Simulation summary

Task: estimate the r²SCAN result for largely disordered PbTa on amorphous HfO2 with 2 O/nm² between them (remark: a learned potential made the glass).
Answer: work function of the metal surface exposed by separating the interface 4.498 eV and W_sep (unrelaxed) 1.934 J m-2

Q: What does HSE give for SrAl2Sb2O7 in R32?
A: The calculated minimum direct energy gap is 4.71 eV.

Task: estimate the r²SCAN result for a dilute Cu solute in epsilon-Fe2N in P-31m (remark: it replaces Fe).
Answer: solution energy at the solubility limit 0.68 eV and solute relaxation volume 2.7 Å³ per solute atom

Task: estimate the rVV10 result for Cu3Al2GaSe6 in C2.
Answer: average volume per atom 22.0 Å³/atom

Task: estimate the r²SCAN result for Sr2SnS4 in Ama2.
Answer: slope of Eg(T) at 300 K from lattice expansion alone -0.09 meV/K, ΔEg from zero-point lattice expansion -8 meV and thermal expansion contribution to the band gap renormalization at 300 K (including zero-point expansion) -29 meV

Task: estimate the revPBE+D3 result for zircon-type ScPO4 in I41/amd.
Answer: heat of formation -2.86 eV per atom

Q: What does DFT-LDA give for a (0001)-oriented film of Fe2Co3 (~8 Å slab cut parallel to the {111} planes of the cubic parent structure)?
A: The mean density of states in a window of roughly ±0.2 eV centred on EF is 0.997 states/eV per atom, the spin polarization near EF is -70.89 % and the largest local magnetic moment (spin contribution) is 2.592 Bohr magnetons.

Q: What does r²SCAN shifted to the HSE06 gap give for alpha-BBO (BaB2O4)?
A: The long-wavelength refractive index is 1.61, the ε∞ is 2.61, the real part of the complex refractive index at 589 nm is 1.63, the long-wavelength birefringence is 0.076, the refractive-index anisotropy at 589 nm is 0.078 and the Abbe coefficient is 67.
In the lab, it shows a refractive index of 1.6776 (α, single crystal, at 533 nm, in the basal plane) and a size of the birefringence of 0.15 (α, single crystal, at 266 nm).

Q: What does r²SCAN give for IrN2 in P21/c (+1% uniaxial strain along [010])?
A: The direction-averaged hole mass mh (harmonic mean) is 0.380 m0, the E(ε) − E(0) is 2.199 meV per atom and the uniaxial tensile stress (negative in compression) is 7.887 GPa.

Task: estimate the r²SCAN result for Mn2Al5Ge5 in Cmcm.
Answer: magnetization M 0.00 μ_B/atom

Q: What does HSE give for F on O's site next to N on O's site in InGaZnO4 in P2/m (an ordered alloy) (remark: shallow levels aren't counted)?
A: The most negative thermodynamically stable charge state is 0 e.

Task: estimate the r²SCAN result for a (0 0 1) slab of Cu2FeSiSe4 in I-42m (a half layer of Cu termination above 2 Se, from the bulk band edges).
Answer: surface EA 4.18 eV

Q: What does r²SCAN give for Ti3CuGa2 in P4/mmm?
A: The unsigned quadrupole coupling constant (QCC) of Ga is 36.2 MHz and the highest NQR transition frequency for Ga is 18.1 MHz.

Q: What does r²SCAN and r²SCAN+rVV10 give for ZrMo2O8 in P-3m1?
A: The static k value is 12.2.

Task: estimate the r²SCAN result for ScCo2Ge2 in I4/mmm.
Answer: EFG tensor eigenvalue Vzz for Sc -0.96 ×10²¹ V/m², asymmetry parameter η of the Sc EFG tensor 0.00, unsigned quadrupole coupling constant (QCC) of Sc 5.10 MHz, highest NQR transition frequency for Sc 1.09 MHz, EFG tensor eigenvalue Vzz for Co -1.48 ×10²¹ V/m² and asymmetry parameter η of the Co EFG tensor 0.00

Task: estimate the r²SCAN result for Ba3Ga2ZrO8 in P-3m1 (remark: has imaginary modes; without LO-TO splitting).
Answer: highest optical phonon frequency at Γ 804 cm^-1

Q: What does r²SCAN give for Sc2MnGeSi in C2/m?
A: The maximum magnon velocity is 67 km s⁻¹.

Task: estimate the r²SCAN result for pyrochlore In2Ir2O7.
Answer: ħω_p 1.33 eV, rms electron group velocity at EF 1.42 ×10⁵ m/s, ρ·λ 44.0 ×10⁻¹⁶ Ω m² and spin polarisation of the current -100 %

Task: estimate the r²SCAN result for Cu2GeTe3 in Imm2 ((010) plane strained biaxially by +2%).
Answer: frequency of the lowest Γ-point optical mode (negative values denote imaginary frequencies) 50.47 cm^-1

Task: estimate the r²SCAN result for MoPt in Amm2.
Answer: ħω_p 3.58 eV, rms electron group velocity at EF 3.17 ×10⁵ m/s, ρ·λ 13.6 ×10⁻¹⁶ Ω m², smallest intraband plasma frequency 3.42 eV, max. plasma freq. 3.73 eV and resistivity–mean free path product along the best axis 12.2 ×10⁻¹⁶ Ω m²

Task: estimate the r²SCAN result for U3O8(OH)2 in P-1.
Answer: G 26.8 GPa, modulus of elasticity 69.7 GPa, Poisson coefficient 0.30, crystal density 6.72 g/cm³, hydrostatic bulk modulus 52.3 GPa and universal anisotropy index A^U 3.2

Q: What does r²SCAN give for the Si–Ti exchange defect in Y4TiSi2O9F6 in Cmcm (charge: 0)?
A: The total energy change on exchanging the positions of two nearby atoms is 1.15 eV.

Task: estimate the r²SCAN result for TiCr5 in C2/m.
Answer: mean density of states in a window of roughly ±0.2 eV centred on EF 0.616 states/eV per atom

Q: What does r²SCAN+U give for MnV(PO4)2F2 in P-1?
A: The mean Mn spin magnetic moment including the spin polarization it induces is 4 Bohr magnetons.

Task: estimate the r²SCAN+rVV10 result for MnGeS3 in P21/c (temperature: 300 K).
Answer: κL along a 0.82 W/m-K, κL along b 0.98 W/m-K and c-axis lattice thermal conductivity 3.9 W/m-K

Q: What does r²SCAN + spin-orbit coupling give for Ba4SrSn5O15 in P4/mmm?
A: The intrinsic conductivity normalised by the relaxation time τ at 900 K is 0.00047 ×10¹⁸ per Ω m s.

Q: What does r²SCAN+rVV10 give for CaYRh in I4mm?
A: The vertical distance between the top and bottom atoms of a layer is 3.29 angstrom, the single-layer strain on separation from the parent crystal is 0.3 %, the interlayer distance in the bulk crystal is 6.60 angstrom and the shortest interlayer contact is 4.04 angstrom.

Q: What does a dielectric-dependent hybrid + spin-orbit coupling give for the junction between YSc0.25Ga0.75O3 and YLu0.25Sc0.75O3, (001) orientation, at the in-plane lattice constant of SrTiO3?
A: The VBM of YSc0.25Ga0.75O3 relative to YLu0.25Sc0.75O3 is -0.484 eV, the calculated energy gap of YSc0.25Ga0.75O3 is 6.517 eV and the calculated energy gap of YLu0.25Sc0.75O3 is 6.567 eV.

Q: What does r²SCAN+rVV10 give for Pm-3m YZn(100) on P-3m1 CaO2H2(0001), fit 2 (remark: this method failed a lab check: work of separation)?
A: The work of separation W_sep is 0.805 J m-2.

Task: estimate the r²SCAN result for Tm3InN in Pm-3m.
Answer: unscreened intraband plasma energy 3.35 eV, first (lowest) plasmon energy 0.77 eV, interband absorption onset energy 1.17 eV, extent of the optically clear region above the plasmon energy 0.40 eV, total solar absorptance of an opaque surface 52 % and T_vis of a 10 nm film 20 %

Q: What does r²SCAN give for Ag6Zn6Ga in P6/mmm?
A: The heat of formation is 0.01 eV per atom.

Task: estimate the GGA-PBEsol result for Sc4AlSiNO8 in P21/c.
Answer: bulk elastic modulus 158 GPa